First-principles data

1. pyrite-type cobalt ditelluride: PET-OMAD-S (machine-learned potential) unit cell volume 241.5 Å³, number of formula units Z 4
2. EuGa2 (space group Immm): DFT-r2SCAN unit cell volume 268.4 Å³, number of atoms in the cell 12
3. ZnCdTe2 (space group Amm2): DFT-r2SCAN unit cell volume 223.5 Å³, number of atoms in the cell 8, volume per atom 27.94 Å³
4. Ga8NiCo (space group I4/mmm): DFT-r2SCAN unit cell volume (20 atoms) 337.6 Å³
5. Ag4Al3 (space group Cm): DFT-r2SCAN unit cell volume (14 atoms) 230.4 Å³, volume per atom 16.46 Å³
6. AlInN2 (space group Pna21): PET-MAD-S 1.6 (machine-learned potential) unit cell volume (16 atoms) 203.4 Å³, volume per atom 12.71 Å³
7. InB2N3 (space group Fmm2): r²SCAN+rVV10 unit cell volume 259.6 Å³, number of formula units Z 4, volume per atom 10.82 Å³
8. In6AlAs7 (space group I-4m2): PET-OMAD-S (machine-learned potential) unit cell volume (28 atoms) 768.0 Å³
9. In3P2Sb (space group P3m1): PET-OMat-S+D3(BJ) (machine-learned potential) unit cell volume (Z = 1) 171.1 Å³, volume per atom 28.52 Å³
10. GaZnGeN3 (space group Cc): DFT-HSE06 unit cell volume 273.4 Å³, number of atoms in the cell 24
11. pyrite-type nickel diselenide (space group Pa-3): revPBE+D3 (remark: D3 may have made this false) unit cell volume (Z = 4) 197.2 Å³
12. Ni12PtFe3 (space group P4/mmm): EAM (force field) unit cell volume 178.3 Å³, number of atoms in the cell 16
13. IrIn2O5 (space group R-3m): DFT-r2SCAN unit cell volume (hexagonal axes) 314.6 Å³, number of atoms in the cell 24
14. IrSeF (space group P3m1): HSE06+D3 unit cell volume (3 atoms) 51.16 Å³
15. Zn3MgF8 (space group Immm): DFT-PBEsol unit cell volume (24 atoms) 275.3 Å³
16. Au3In2Sb5 (space group R3m): DFT-HSE06 unit cell volume (hexagonal axes) 937.7 Å³, number of formula units Z 3, volume per atom 31.26 Å³